Calculated properties

Q: What does r2SCAN give for orthorhombic Ca2Co5C4 (space group Fmmm)?
A: The ⟨ε_2^inter⟩ (800–2500 nm) is 18.

Q: What does HSE06 give for triclinic MgMnF5 (space group P-1)?
A: The computed lowest direct bandgap is 3.95 eV.

Task: estimate the HSE06 result for tetragonal WMn2Pt (space group P4/mmm).
Answer: net magnetic moment μ 1.12 Bohr magnetons per atom

Q: What does HSE06 give for the P-4m2 AlInAs2(001) [zincblende (100)]/F-43m CdS(100) interface, lattice match 2 (remark: not checked against measurements)?
A: The valence band offset of the film with respect to the substrate is 1.06 eV and the conduction band offset of the film with respect to the substrate is 0.36 eV.

Q: What does r2SCAN+rVV10 give for amorphous In6Ge5Se89 (remark: a learned potential made the glass; its conductivities tend to be high)?
A: The Cahill–Pohl κ_min at 300 K is 0.25 W m-1 K-1, the Cahill–Pohl κ_min in the high-temperature limit is 0.25 W m-1 K-1, the longitudinal sound velocity v_l is 2.12 km/s and the transverse sound speed c_T is 1.12 km/s.

Task: estimate the r2SCAN result for Ni2O3 (space group Cmcm).
Answer: volume 8.7 Å³/atom

Task: estimate the r2SCAN with HSE06 band edges result for a Co_Ge center in chalcopyrite BeGeP2.
Answer: ZPL position for electron capture by a center of charge 0 0.96 eV, E_rel (e⁻ capture at q = 0) 0.22 eV, mean phonon energy of the q → q − 1 electron-capture transition with q = 0 39 meV, lower bound on the electron–phonon coupling strength (Huang–Rhys S) for electron capture at defect charge 0 5.7, classical ΔE_b for nonradiative electron capture at charge 0 0.62 eV and PL peak position for radiative electron capture by the 0 charge state 0.74 eV

Q: What does PBEsol0 give for monoclinic Ga3Al3Sb2PAs3 (space group Cm) (uniaxial [100] strain of -3%)?
A: The computed energy gap is 1.81 eV.

Task: estimate the r2SCAN result for monoclinic Ca2SnO2S2 (space group C2/m).
Answer: density-of-states mass of conduction electrons 3.1 m_e, effective conduction band density of states (300 K) 1.4e+20 per cm³, splitting between the lowest and second-lowest conduction bands 2.26 eV, effective mass of holes 1.6 m_e, density of states effective mass of holes 4.2 m_e and VB effective density of states at 300 K 2.1e+20 per cm³

Task: estimate the r2SCAN+rVV10 result for trigonal LaMnRuO6 (space group P312).
Answer: volume 12.7 Å³/atom

Task: estimate the r2SCAN+U+rVV10 result for Tl3InV2Cl9 (space group C2/m).
Answer: E_hull 117 meV per atom, calculated density 4.57 g/cm3 and spin-orbit-corrected formation energy per atom -1.230 eV per atom

Q: What does r2SCAN give for cubic Ni3Ag (space group Pm-3m) (constrained to the Ni3In lattice)?
A: The density of states N(E) averaged over approximately E_F ± 0.2 eV is 1.042 states/eV per atom, the mean carrier speed at the Fermi energy is 3.157 10⁵ m/s, the degree of spin polarisation around E_F is -71.66 % and the highest spin moment of any atom is 0.655 μB.

Q: What does PBEsol+DMFT give for CrPt6Mn (space group P4/mmm)?
A: The largest persistent d-electron local moment in the paramagnet is 3.909 μB and the max. d-shell μ_inst is 4.021 μB.

Task: estimate the r2SCAN result for tetragonal La5Rh2Sn (space group I4/mcm).
Answer: NN La–Rh separation 2.96 Å and NN La–Sn separation 3.46 Å

Task: estimate the r2SCAN+rVV10 result for Cs2AgLaI6 (space group P-3m1).
Answer: Cs-site V_zz 0.68 ×10²¹ V/m², cesium electric field gradient (EFG) asymmetry parameter 0.00, magnitude of C_Q(Cs) 0.057 MHz, highest nuclear quadrupole resonance frequency of cesium 0.012 MHz, Ag-site V_zz 2.56 ×10²¹ V/m² and silver electric field gradient (EFG) asymmetry parameter 0.00

Q: What does r2SCAN + SOC give for monoclinic TlZnAsO4 (space group P2_1)?
A: The spin splitting ΔE_VB is 2 meV and the CB spin splitting is 14 meV.